Calculated properties

Calculations on Al2CO (space group Pna2_1) with DFT (r2SCAN) yield an isochoric heat capacity C_V at T = 50 K of 2.8 J/(mol K), an isochoric heat capacity C_V at T = 100 K of 16.0 J/(mol K), an isochoric heat capacity C_V at T = 200 K of 46.0 J/(mol K), an isochoric heat capacity C_V at T = 298 K of 65.6 J/(mol K), an isochoric heat capacity C_V at T = 600 K of 88.4 J/(mol K) and an isochoric heat capacity C_V at T = 1000 K of 95.2 J/(mol K).
With PBEsol+DMFT, we obtain for WNb2S6 (space group P-6m2) (at 2 GPa) a Sommerfeld parameter γ of 14.913 mJ/(mol K²).